When C₂Ge₅Sn in R3m is calculated with DFT (PBEsol), the unit-cell volume (hexagonal axes) is 446.5 Å³ and the number of formula units Z is 3. When Al₂LaLuO₆ in I4̄2m is calculated with SevenNet-0 (machine-learned potential), the unit-cell volume (Z = 2) is 211.5 Å³. We ran DFT (PBEsol) on hafnium zirconate in Pban and found that its unit-cell volume is 131.3 Å³ and its number of atoms in the cell is 12. We ran r2SCAN+U on Cr₂NbO₆ in C2/m and found that its unit-cell volume is 374.4 Å³, its number of formula units Z is 4 and its volume per atom is 10.40 Å³. When CsHg₂Mo₂NbSe₄Te₂ in Cm is calculated with r2SCAN+rVV10, the unit-cell volume is 606.2 Å³ and the number of formula units Z is 2. We ran DFT-LDA on SSeW in P6̄m2 and found that its unit-cell volume (Z = 2) is 110.1 Å³. We ran PBE+U on Ag₂F₈Li₃Mn in Cm and found that its unit-cell volume is 372.1 Å³, its number of formula units Z is 2 and its volume per atom is 13.29 Å³. We ran WC on Rb2Cd2F4BrCl in I4mm and found that its unit-cell volume is 467.2 Å³, its number of atoms in the cell is 20 and its volume per atom is 23.36 Å³. We ran DFT (PBEsol) on B₆GaTi₄ in Cmmm and found that its unit-cell volume is 209.9 Å³ and its number of formula units Z is 2. We ran PET-OMat-S+D3(BJ) (machine-learned potential) on As₂In₃P in Pmm2 and found that its unit-cell volume (Z = 2) is 330.5 Å³. When In2AlP2As in P3m1 is calculated with DFT (PBE), the unit-cell volume is 152.6 Å³, the number of atoms in the cell is 6 and the volume per atom is 25.43 Å³. We ran HSE06 hybrid DFT on Na2PdC2 in P-3m1 and found that its unit-cell volume is 91.35 Å³, its number of formula units Z is 1 and its volume per atom is 18.27 Å³. When CuInSeSnTe₃ in P1 is calculated with DFT (PBEsol), the unit-cell volume is 211.2 Å³ and the number of atoms in the cell is 7. We ran PET-OMat-S (machine-learned potential) on Br₅GaLi₄ in I4/m and found that its unit-cell volume is 470.2 Å³ and its number of atoms in the cell is 20. We ran r2SCAN+D4 on NbS₆Ta₂ in P3̄1m and found that its unit-cell volume is 177.8 Å³ and its number of atoms in the cell is 9. When B₃C₁₀N₃ in Cm is calculated with r2SCAN meta-GGA, the unit-cell volume (96 atoms) is 893.8 Å³ and the volume per atom is 9.310 Å³. We ran AM05 on MoPb₂ in P6₂22 and found that its unit-cell volume is 192.5 Å³ and its number of formula units Z is 3. We ran r2SCAN+rVV10 on HI₂N₃Sr₆ in P3̄m1 and found that its unit-cell volume is 290.0 Å³ and its number of atoms in the cell is 12. We ran DFT (PBEsol) on GeSeS in I-42d and found that its unit-cell volume is 2409 Å³, its number of formula units Z is 16 and its volume per atom is 50.19 Å³. When CoH₆K₂Li in P3̄m1 is calculated with r2SCAN meta-GGA, the unit-cell volume (10 atoms) is 126.7 Å³ and the volume per atom is 12.67 Å³. We ran MACE-MPA-0 (machine-learned potential) on HfNbRu₃Ta in P4mm and found that its unit-cell volume (Z = 1) is 98.60 Å³. We ran PET-MAD-S 1.6 (machine-learned potential) on BiKO₆Ti₂ in Fm3̄m and found that its unit-cell volume is 469.5 Å³ and its number of formula units Z is 4. We ran r2SCAN meta-GGA on nickel disilicide in Fm3̄m and found that its unit-cell volume is 156.5 Å³ and its number of formula units Z is 4. When La₄O₁₀Sc₃ in I4/mmm is calculated with DFT (PBE), the unit-cell volume (34 atoms) is 482.8 Å³ and the volume per atom is 14.20 Å³.